First-principles data

With r2SCAN meta-GGA, we obtain for tetragonal Mn₂BaGe₂ in I4/mmm, no. 139 a volume of the conventional unit cell (Z = 2) of 219.4 Å³.

Calculations on BaSr3Co2Pd2N2 in Fmmm with r2SCAN meta-GGA yield a volume of the conventional unit cell of 833.9 Å³ and a number of formula units Z of 4.

With r2SCAN meta-GGA, we obtain for Pb2CdF6 in P21/c a volume of the conventional unit cell of 293.6 Å³ and a number of atoms in the cell of 18.

Calculations on NiO in P42/mmc with PET-MAD-S 1.6 (machine-learned potential) yield a volume of the conventional unit cell of 38.81 Å³ and a number of atoms in the cell of 4.